r2SCAN predicts that Nb7MoC4 (#156) has a unit-cell volume of 166.8 Å³ and a number of formula units Z of 1.
r2SCAN gives CaMg2P2O8 (#147) a cell volume (Z = 1) of 174.1 Å³.
r2SCAN gives TaNbC2 (#25) a cell volume (4 atoms) of 46.30 Å³ and a volume per atom of 11.57 Å³.
GFN1-xTB (tight binding) predicts that In4GaAlAs6 (P3m1) has a cell volume V (Z = 1) of 309.7 Å³ and a volume per atom of 25.81 Å³.
r²SCAN+rVV10 gives VSbP (#10) a volume of the unit cell (Z = 6) of 341.6 Å³.
r2SCAN gives LiHgVO4 (Cmcm) a unit cell volume (Z = 4) of 366.5 Å³ and a volume per atom of 13.09 Å³.
PBE gives K2Ni3Te4 (#69) a volume of the unit cell (36 atoms) of 1043 Å³.
r2SCAN gives CsTlBe2F8 (#12) a conventional cell volume of 392.6 Å³, a number of formula units Z of 2 and a volume per atom of 16.36 Å³.